Y-Fe-Al compound Y2Fe3Al [R-3m]
functional: DFT-r2SCAN
total moment μ_tot: 0.00 μB per formula unit

Os-Sn compound OsSn2 [Cmce]
functional: DFT-r2SCAN
total moment μ_tot: 0.00 μB per formula unit

potassium sodium gadolinium bromide (KNa2GdBr6) [R3]
functional: r2SCAN+rVV10
total moment μ_tot: 7.0 μB per formula unit

barium hafnium selenide (BaHfSe3) [P63/mmc]
functional: HSE06+D3
total moment μ_tot: 0.00 μB per formula unit

Cr-Rh-Co compound Cr2RhCo [Fm-3m]
functional: RPBE
remark: another spin order may be lower
total moment μ_tot: 6.02 μB per formula unit

Gd2Zn2SiO7 [P-421m]
functional: PBE+U
remark: another spin order may be lower
total moment μ_tot: 14.00 μB per formula unit

Ca7Ta16TeO48 [Cm]
functional: r2SCANh
total moment μ_tot: 0.00 μB per formula unit

Cs2V4O9 [P42/m]
functional: PBE+U
remark: other calculations of this phase find no net moment
total moment μ_tot: 4.00 μB per formula unit

CsNiF3 (cesium nickel fluoride) [Pm-3m]
functional: DFT-r2SCAN
remark: not the ground state
total moment μ_tot: 2.0 μB per formula unit

CaCuF6 [C2/m]
functional: DFT-r2SCAN
total moment μ_tot: 0.00 μB per formula unit

beta-LiAlSiO4 [P6422]
functional: DFT-r2SCAN
total moment μ_tot: 0.00 μB per formula unit

Dy-Ti-Co compound DyTi2Co2 [Fmmm]
functional: DFT-PBEsol
remark: another spin order may be lower
total moment μ_tot: 4.87 μB per formula unit

molybdenum iron aluminum nitride (MoFe2AlN) [P4/mmm]
functional: mBEEF
remark: another spin order may be lower
total moment μ_tot: 3.97 μB per formula unit

Ca6VSO7 [F-43m]
functional: DFT-r2SCAN
remark: another spin order may be lower
total moment μ_tot: 1.00 μB per formula unit

Sr5Co14C10 [Fmmm]
functional: DFT-PBE
total moment μ_tot: 0.00 μB per formula unit

Au2Co2TeO6 [C2/m]
functional: DFT-r2SCAN
remark: another spin order may be lower
total moment μ_tot: 6.00 μB per formula unit